compound	symmetry	functional	result
HfTe<sub>3</sub>	P2<sub>1</sub>/m, #11	r²SCAN+rVV10	solar absorption efficiency of a flat surface 57 %; localised surface plasmon Q factor (−ε<sub>1</sub>/ε<sub>2</sub>) for 633 nm light 0.00; optical reflectance for 633 nm light 41 %
Hg<sub>3</sub>Li<sub>2</sub>Na<sub>3</sub>	P6<sub>3</sub>/mcm, #193	r²SCAN	solar absorption efficiency of a flat surface 19 %; localised surface plasmon Q factor (−ε<sub>1</sub>/ε<sub>2</sub>) for 633 nm light 1.79; optical reflectance for 633 nm light 79 %; daylight transmittance at a film thickness of 10 nm 44 %; reflectance contrast between polarisations at 633 nm 13 points; plasma frequency anisotropy ω<sub>p</sub>,mid/ω<sub>p</sub>,max along the principal axes 0.73
BaAl3Ge	I4mm	r²SCAN	solar absorption efficiency of a flat surface 42 %; localised surface plasmon Q factor (−ε<sub>1</sub>/ε<sub>2</sub>) for 250 nm light 1.34; optical reflectance for 250 nm light 68 %; daylight transmittance at a film thickness of 10 nm 17 %
CaIn<sub>2</sub>Sn	P4/mmm, #123	r²SCAN	solar absorption efficiency of a flat surface 19 %; localised surface plasmon Q factor (−ε<sub>1</sub>/ε<sub>2</sub>) for 532 nm light 1.37; optical reflectance for 532 nm light 77 %; daylight transmittance at a film thickness of 10 nm 22 %; reflectance contrast between polarisations at 532 nm 5 points
NbS<sub>2</sub>Sb<sub>2</sub>	P-6m2, #187	r²SCAN	solar absorption efficiency of a flat surface 36 %; localised surface plasmon Q factor (−ε<sub>1</sub>/ε<sub>2</sub>) for 633 nm light 0.10; optical reflectance for 633 nm light 54 %; daylight transmittance at a film thickness of 10 nm 35 %
BNaPt	Cmce, #64	r²SCAN	solar absorption efficiency of a flat surface 50 %; localised surface plasmon Q factor (−ε<sub>1</sub>/ε<sub>2</sub>) for 633 nm light 0.63; optical reflectance for 633 nm light 52 %; daylight transmittance at a film thickness of 10 nm 49 %; reflectance contrast between polarisations at 633 nm 51 points; plasma frequency anisotropy ω<sub>p</sub>,mid/ω<sub>p</sub>,max along the principal axes 0.95
AlMg<sub>3</sub>Sr<sub>2</sub>	P6<sub>3</sub>/mmc, #194	r²SCAN	solar absorption efficiency of a flat surface 32 %; localised surface plasmon Q factor (−ε<sub>1</sub>/ε<sub>2</sub>) for 300 nm light 1.06; optical reflectance for 300 nm light 57 %; daylight transmittance at a film thickness of 10 nm 30 %
Cd<sub>2</sub>LiPd	Fm-3m, #225	r²SCAN	solar absorption efficiency of a flat surface 19 %; localised surface plasmon Q factor (−ε<sub>1</sub>/ε<sub>2</sub>) for 633 nm light 4.49; optical reflectance for 633 nm light 90 %; daylight transmittance at a film thickness of 10 nm 60 %; reflectance contrast between polarisations at 633 nm 0 points; plasma frequency anisotropy ω<sub>p</sub>,mid/ω<sub>p</sub>,max along the principal axes 1
Ge<sub>5</sub>Pt<sub>4</sub>Zn<sub>3</sub>	P-4m2, #115	r²SCAN	solar absorption efficiency of a flat surface 29 %; localised surface plasmon Q factor (−ε<sub>1</sub>/ε<sub>2</sub>) for 633 nm light 0.89; optical reflectance for 633 nm light 71 %; daylight transmittance at a film thickness of 10 nm 30 %; reflectance contrast between polarisations at 633 nm 1 points
ScAl3B8	P6/mmm	r²SCAN	solar absorption efficiency of a flat surface 39 %; localised surface plasmon Q factor (−ε<sub>1</sub>/ε<sub>2</sub>) for 532 nm light 0.35; optical reflectance for 532 nm light 41 %; daylight transmittance at a film thickness of 10 nm 47 %
AlCY	Cmcm, #63	r²SCAN	solar absorption efficiency of a flat surface 52 %; localised surface plasmon Q factor (−ε<sub>1</sub>/ε<sub>2</sub>) for 633 nm light 0.00; optical reflectance for 633 nm light 42 %; daylight transmittance at a film thickness of 10 nm 30 %; reflectance contrast between polarisations at 633 nm 2 points; plasma frequency anisotropy ω<sub>p</sub>,mid/ω<sub>p</sub>,max along the principal axes 0.85
CPbZr<sub>2</sub> MAX phase	-	r²SCAN	solar absorption efficiency of a flat surface 45 %; localised surface plasmon Q factor (−ε<sub>1</sub>/ε<sub>2</sub>) for 450 nm light 0.00; optical reflectance for 450 nm light 47 %; reflectance contrast between polarisations at 450 nm 6 points
In<sub>3</sub>Sr	Pm-3m, #221	r²SCAN	solar absorption efficiency of a flat surface 17 %; localised surface plasmon Q factor (−ε<sub>1</sub>/ε<sub>2</sub>) for 633 nm light 1.79; optical reflectance for 633 nm light 83 %; daylight transmittance at a film thickness of 10 nm 26 %; reflectance contrast between polarisations at 633 nm 0 points; plasma frequency anisotropy ω<sub>p</sub>,mid/ω<sub>p</sub>,max along the principal axes 1
1T-Te<sub>2</sub>Zr	-	r²SCAN+rVV10	solar absorption efficiency of a flat surface 57 %; localised surface plasmon Q factor (−ε<sub>1</sub>/ε<sub>2</sub>) for 633 nm light 0.25; optical reflectance for 633 nm light 49 %
Te<sub>2</sub>Zr<sub>3</sub>	I4/mmm, #139	r²SCAN+rVV10	solar absorption efficiency of a flat surface 59 %; localised surface plasmon Q factor (−ε<sub>1</sub>/ε<sub>2</sub>) for 633 nm light 0.00; optical reflectance for 633 nm light 36 %; daylight transmittance at a film thickness of 10 nm 35 %; reflectance contrast between polarisations at 633 nm 0 points; ⟨ε<sub>2</sub>^inter⟩ (λ = 800–2500 nm) 12.2
CdHg<sub>2</sub>	I4/mmm, #139	r²SCAN+rVV10	solar absorption efficiency of a flat surface 21 %; localised surface plasmon Q factor (−ε<sub>1</sub>/ε<sub>2</sub>) for 633 nm light 1.74; optical reflectance for 633 nm light 81 %